First-principles data

PtGeIrAsS$_2$ (Pca2$_1$, orthorhombic) by r2SCAN+rVV10 -> volume of the unit cell 397.7 Å³, number of formula units Z 4
GaBNP (P3m1, trigonal) by r2SCAN+rVV10 -> volume of the unit cell (Z = 1) 52.75 Å³
MoIr5 (C2/m) by r2SCAN+D3(BJ)-ATM -> volume of the unit cell 171.5 Å³, number of formula units Z 2
Cs$_2$Rb$_2$TeSe (P4mm, tetragonal) by r2SCAN+rVV10 -> volume of the unit cell 297.7 Å³, number of formula units Z 1, volume per atom 49.61 Å³
HfTi7Si8 (Pmmm) by PBEsol -> volume of the unit cell (16 atoms) 232.7 Å³
CuInSnO$_4$ (Imma, orthorhombic) by LDA -> volume of the unit cell (Z = 4) 345.0 Å³
zirconium disulfide (ZrS$_2$) (P2$_1$/c, monoclinic) by PBEsol -> volume of the unit cell 238.4 Å³, number of formula units Z 4
SrPtS$_2$ (C2/m, monoclinic) by PBE -> volume of the unit cell 196.1 Å³, number of atoms in the cell 8
Ca$_5$Mo$_2$Re$_6$O$_{32}$ (P$\bar{1}$, triclinic) by r2SCAN -> volume of the unit cell (45 atoms) 828.0 Å³, volume per atom 18.40 Å³
ordered Ge$_{0.875}$Sn$_{0.125}$ (Cm, monoclinic) by PBEsol -> volume of the unit cell (16 atoms) 388.0 Å³
BaGeN$_2$ (Cmce, orthorhombic) by r2SCAN+rVV10 -> volume of the unit cell 523.8 Å³, number of formula units Z 8, volume per atom 16.37 Å³
calcium iridate (CaIrO$_3$) (Pbam, orthorhombic) by r2SCAN -> volume of the unit cell 231.2 Å³, number of atoms in the cell 20, volume per atom 11.56 Å³
Lu$_3$ScHfN$_4$ (Cm, monoclinic) by PBEsol -> volume of the unit cell (18 atoms) 247.8 Å³
Cs$_2$MgH$_4$ (I4/mmm, tetragonal) by r2SCAN -> volume of the unit cell (14 atoms) 273.8 Å³, volume per atom 19.56 Å³
Ta3Si5Ge8 (Pmm2) by PET-MAD-S 1.6 (machine-learned potential) -> volume of the unit cell 353.8 Å³, number of formula units Z 1
TaRu5 (P-62m) by PET-OMAD-S (machine-learned potential) -> volume of the unit cell 83.71 Å³, number of formula units Z 1